DFT results

| formula | space group | case | theory | remark | zero-phonon line (ZPL) for electron capture at q = +2 [eV] | Franck-Condon shift dFC for capture of an electron by a center of charge +2 [eV] | ⟨ħω⟩ (e⁻ capture, initial q = +2) [meV] | classical barrier for nonradiative electron capture in the +2 charge state [eV] |
|---|---|---|---|---|---|---|---|---|
| B5IMg8N10 | #74 | I_N defect, site 16j at 0.14 0.12 0.1 | r2SCAN with HSE06 band edges | further charges may be stable | 2.63 | 1.96 | 49 | 0.06 |